Calculations on InGaO3 in Cm with PET-OMAD-S+D3(BJ) (machine-learned potential) yield a unit cell volume of 235.4 Å³ and a number of atoms in the cell of 20.
Calculations on Na8Sb2Se in Immm with r²SCAN+rVV10 yield a cell volume (22 atoms) of 577.7 Å³ and a volume per atom of 26.26 Å³.
With r²SCAN+rVV10, we obtain for Ga2SbAs in P3m1 a unit-cell volume of 102.1 Å³, a number of atoms in the cell of 4 and a volume per atom of 25.53 Å³.
With PBE, we obtain for Li4CuCoO4 in P2/m a unit cell volume of 95.55 Å³ and a number of atoms in the cell of 10.
With r2SCAN, we obtain for ZrCoBi in F-43m a volume of the conventional unit cell (Z = 4) of 236.5 Å³.
Calculations on PbCdSTe in Pmmn with PBE yield a unit-cell volume (8 atoms) of 222.6 Å³.
With PBEsol, we obtain for TaPt6Ga in P4/mmm a unit cell volume of 120.9 Å³ and a number of formula units Z of 1.
With PBEsol, we obtain for Mo4ZnInC2 in P-6m2 a unit-cell volume (Z = 1) of 109.0 Å³ and a volume per atom of 13.63 Å³.
With r2SCAN, we obtain for SrYGa3O7 in Cmm2 a conventional cell volume (48 atoms) of 659.0 Å³ and a volume per atom of 13.73 Å³.
With r2SCAN, we obtain for ReMnB4 in Pmmn a cell volume (12 atoms) of 102.1 Å³.
Calculations on Ag3CuGa20S32 in I-42m with HSE06 yield a volume of the conventional unit cell (Z = 2) of 2440 Å³ and a volume per atom of 21.79 Å³.
Calculations on Mg4Sn3Se5Te2 in R3m with SevenNet-l3i5 (machine-learned potential) yield a unit cell volume (hexagonal axes) of 1068 Å³ and a number of formula units Z of 3.
With r²SCAN+rVV10, we obtain for C14H14BrNO5 in P21 a unit cell volume of 686.0 Å³, a number of atoms in the cell of 70 and a volume per atom of 9.800 Å³.
Calculations on Sr2As in R-3m with r²SCAN+rVV10 yield a cell volume (hexagonal axes, Z = 3) of 398.4 Å³.
With HSE06, we obtain for CsRbLa2O4 in P-6m2 a volume of the unit cell of 163.1 Å³ and a number of atoms in the cell of 8.
With PBEsol, we obtain for CaAu2AgZn2 in P-3m1 a unit-cell volume (Z = 1) of 110.7 Å³ and a volume per atom of 18.46 Å³.